crystal & space group & case & method & remark & result \\
\hline
cadmium diarsenide (CdAs$_2$) & I4$_1$22 & - & r2SCAN+rVV10 & - & rms thermal displacement of Cd atoms parallel to c at 298 K 0.107 Å; root-mean-square displacement of cadmium perpendicular to the c axis at 298 K 0.147 Å; rms thermal displacement of As atoms parallel to c at 298 K 0.098 Å; root-mean-square displacement of arsenic perpendicular to the c axis at 298 K 0.103 Å \\
SrLaInO$_4$ & Pca2$_1$ & - & r2SCAN meta-GGA & - & elastic stiffness constant C$_{11}$ 189 GPa; elastic stiffness constant C$_{12}$ 92.1 GPa; elastic stiffness constant C$_{13}$ 107 GPa; elastic stiffness constant C$_{22}$ 150 GPa; elastic stiffness constant C$_{23}$ 89.6 GPa; elastic stiffness constant C$_{33}$ 167 GPa \\
Sn3Ge4 & P1 & - & DFT (PBEsol) & - & N(E) within ~0.4 eV of E$_F$ 0.119 states/eV per atom \\
BAs(110) covered by W & - & - & r2SCAN with HSE06 band edges & this method failed a lab check: a barrier's change between two contacts on one III–V crystal; this method failed a lab check: a barrier's change between two nitrides or other such compounds on Si or Ge & electron barrier height 1.33 eV; hole barrier height 0.434 eV \\
AlB & Im$\bar{3}$ & - & r2SCAN meta-GGA & - & magnetic moment 0.0 μB/atom \\
CdHgAs2P2 & C2 & 1 + 1 superlattice & r2SCAN meta-GGA & - & E$_f$ 0.0 eV atom⁻¹ \\
LaH$_2$Br & R$\bar{3}$m & under 3 GPa pressure & DFT-LDA & - & calculated energy band gap 2.1 eV \\
cubic K2PtBr6 & Fm-3m & (111) surface, ending in KBr3 over Pt & r2SCAN+rVV10 & - & mean tensile surface stress (τ$_{11}$ + τ$_{22}$)/2 0.1 N/m \\
magnesium boronitride (Mg$_3$BN$_3$) & P4/mmm & O atom occupying a N lattice site, direct coordinates 0.5 0.5 0, Wyckoff symbol 1c & r2SCAN with HSE06 band edges & - & (+/0) thermodynamic transition level above the valence band edge 1.24 eV; (+/0) thermodynamic transition level below the conduction band edge 0.02 eV \\
Zr$_2$Nb$_3$Ga$_4$ & P2$_1$/c & - & r2SCAN meta-GGA & - & average volume per atom 18 Å^3/atom \\
Si$_{0.91}$N$_{0.09}$ glass (2.351 g/cm3) & - & - & r2SCAN+rVV10 & a learned potential made the glass & Cahill-Pohl minimum thermal conductivity at 300 K 1.1 W/m·K; Cahill minimum lattice thermal conductivity κ$_{min}$ at high temperature 1.3 W/m·K; P-wave velocity V$_P$ 7.78 km/s; shear wave speed 4.52 km/s \\
zinc-blende ZnSe & F-43m & In on Zn's site next to Li on Zn's site & r2SCAN meta-GGA & - & relative energy of the most stable configuration found at 5.67 Å separation (q = 0, closest pair set to zero) 0.10 eV \\
AgCd & Pm-3m & +2.25% biaxial strain in the (001) plane, other dimensions held & DFT (PBEsol) & - & wavenumber of the lowest-lying optical phonon at the Brillouin zone centre (negative if imaginary) 120.4 1/cm \\
rhombohedral RbErS$_2$(0001)/tetragonal PbClF(001) heterojunction & - & - & r2SCAN+rVV10 with HSE06 band edges & 4f levels left out & band offset VBM(RbErS$_2$) − VBM(PbClF) 4.17 eV; band offset CBM(RbErS$_2$) − CBM(PbClF) 3.04 eV \\
BaV$_2$SiO$_8$ & P$\bar{3}$ & calculated at 300 K & r2SCAN meta-GGA & - & median free path ℓ of the phonons that carry heat 3.1 nm; median v$_g$ of heat-carrying phonons 2.6 km/s; median phonon scattering time for heat-carrying modes 1.2 ps \\
C$_2$H$_8$Br$_3$CuNO(001) surface & P$\bar{1}$ & Br-terminated, with H and Cu beneath & r2SCAN+rVV10 & - & site-projected magnetic moment of the outermost Cu atoms 0.50 μ_B \\
HfMoB$_4$ & Immm & - & DFT-LDA & - & N(E) within ~0.2 eV of E$_F$ 0.270 states/eV per atom \\
Zr$_{0.3333}$O$_{0.6667}$ glass & - & Au atom occupying a Zr site & HSE06 hybrid DFT & this method missed its lab check; a learned potential made the glass; only 3 of 6 sites gave a value & spread (1σ) across sites of the vertical defect level above E$_v$ for charge -1 to 0 0.03 eV \\
La$_2$Co & C2/m & - & r2SCAN+rVV10 & - & average La Bader charge 0.64 e; average Co Bader charge -1.29 e \\
CuCo$_2$(AsO$_4$)$_2$ & P$\bar{1}$ & calculated at 600 K & r2SCAN+U & - & 50% quantile of the κ$_L$-weighted phonon frequency distribution for a 100 nm grain size 71 1/cm; 90% quantile of the κ$_L$-weighted phonon frequency distribution for a 100 nm grain size 188 1/cm \\
GeO$_2$-doped Ga$_2$O$_3$ glass (16.5 mol% GeO$_2$) & - & - & r2SCAN+rVV10 & a learned potential made the glass & mass density ρ$_m$ 5.223 g/cm3; Young's modulus (Y) 119.357 GPa; average cation coordination number 4.641; average bond distance 1.891 Å; per-atom formation energy -1.974 eV atom⁻¹ \\
FeRhPdCu & F$\bar{4}$3m & - & r2SCAN meta-GGA & - & magnetic moment 1.1 μB/atom \\
Sc$_2$RhSn & P4/mmm & - & r2SCAN meta-GGA & - & principal EFG component V$_{zz}$ at the Sn site -15.8 ×10²¹ V/m²; asymmetry parameter of the electric field gradient at Sn 0.00 \\
cubic SrF$_2$(110)/monoclinic BaTi$_2$O$_5$(10$\bar{1}$) heterojunction & - & - & r2SCAN+rVV10 with HSE06 band edges & - & band offset VBM(SrF$_2$) − VBM(BaTi$_2$O$_5$) -2.82 eV; band offset CBM(SrF$_2$) − CBM(BaTi$_2$O$_5$) 2.68 eV \\
NbSe$_2$Cl$_2$ & P$\bar{1}$ & Se vacancy, Wyckoff position 2i (0.27, 0.45, 0.15), at the chemical potential limit that most favours the defect & r2SCAN+rVV10 with HSE06 band edges & further charges may be stable & energy of defect formation with the Fermi level at the gap centre 0.26 eV \\
MoGeSi & Pnma & - & r2SCAN meta-GGA & - & compression modulus 197 GPa \\
V$_2$RuNi$_2$Si$_4$ & P3m1 & - & PBEsol+DMFT & - & maximum long-time d-shell magnetic moment in the paramagnetic phase 0.675 μ_B; maximum equal-time d-shell moment 2.049 μ_B; quasiparticle mass renormalization 1.514 \\
CoNiPt & Imm2 & - & r2SCAN+SOC & - & m$_{orb}$(Co) for M ∥ b 0.090 μ_B \\
CuGaF$_6$ & C2/m & - & r2SCAN+rVV10 & - & principal EFG component V$_{zz}$ at the Cu site -1.08 ×10²¹ V/m²; asymmetry parameter of the electric field gradient at Cu 0.24; abs(C$_Q$) for Cu 5.76 MHz; highest nuclear quadrupole resonance frequency of copper 2.91 MHz; principal EFG component V$_{zz}$ at the Ga site -3.43 ×10²¹ V/m²; asymmetry parameter of the electric field gradient at Ga 0.49 \\
ZrB$_3$ & R$\bar{3}$m & - & r2SCAN meta-GGA & - & average volume per atom 11 Å^3/atom \\
C$_{12}$H$_8$N$_4$O & Fdd2 & - & r2SCAN+rVV10 shifted to the HSE06 gap & - & direct-transition absorption onset at α = 1 × 10⁴ cm⁻¹ 4.56 eV; calculated absorption edge offset above E$_g$ 0.05 eV; direct-transition absorption onset at α = 10 × 10⁴ cm⁻¹ 4.62 eV; absorption coefficient at 589 nm from direct transitions 0.00 per μm; maximum theoretical PV efficiency for a 0.5-micrometer-thick absorber (direct absorption only) 0.0 % \\
La$_2$Pt$_3$GaAl$_4$ & P$\bar{4}$m2 & - & r2SCAN meta-GGA & - & n(La 5d) per atom summed over filled states 2.1; mean energy of the filled lanthanum 5d states measured from the Fermi level -2.44 eV; n(La 4f) per atom summed over filled states 0.2; mean energy of the filled lanthanum 4f states measured from the Fermi level -1.91 eV; n(Pt 5d) per atom summed over filled states 9.0; mean energy of the filled platinum 5d states measured from the Fermi level -3.68 eV \\